[r2SCAN] PtRh3Ca2As4 (P-4m2): electrons per atom (filled shells, As 4p) = 3.7, band centre from the Fermi level (filled shells, As 4p) = -4.33 eV
[r2SCAN] Pd5NbTi6 (Immm): electrons per atom (filled shells, Ti 3d) = 2.8, band centre from the Fermi level (filled shells, Ti 3d) = -2.00 eV, electrons per atom (filled shells, Nb 4d) = 4.7, band centre from the Fermi level (filled shells, Nb 4d) = -1.69 eV, electrons per atom (filled shells, Pd 4d) = 9.2, band centre from the Fermi level (filled shells, Pd 4d) = -4.11 eV